3C-gallium(III) phosphide, at 2 GPa / PBE+D3 (remark: doubtful) / hole eff. mass (directional harmonic avg.) 0.215 m_e; vs expt.: GaP (cubic, F-43m) at ambient pressure: hole mass = 0.6 m_e
potassium hexafluoroantimonate(V) in R-3, #148 / DD-r²SCANH with spin-orbit coupling / theoretical energy gap 11.90 eV
alpha-NaFeO2-type SrHfN2 in R-3m / DFT (r2SCAN) / ion-clamped dielectric constant (r²SCAN) 8.57
CaBeBr₄ (calcium beryllium bromide) in Cmcm, #63 / DFT (r2SCAN) (remark: without LO-TO splitting) / highest phonon wavenumber at q = 0 (without LO–TO splitting) 586 cm⁻¹